Crystal	Space group	Functional	Result
Ba₇Sr₅	C2/m	r2SCAN meta-GGA	cell volume per atom 61 Å³ per atom
BaSrMgAsP	Cmc2₁	r2SCAN+rVV10	enthalpy of formation -1.2 eV per atom
Fe₁₂P₅	R32	r2SCAN meta-GGA	shear modulus 84.9 GPa; E-modulus 218 GPa; Poisson's coefficient ν 0.29; crystal density 7.19 g/cm3; bulk modulus 171 GPa; universal anisotropy 0.12
Au₃In₂	P3̄m1	r2SCAN meta-GGA	average Bader volume of Au 22.6 Å³; average Bader volume of In 19.1 Å³